We ran r2SCAN+U on Na2CuCrF7 (Pnma) and found that its magnetic moment per atom is 0.00 μB per atom.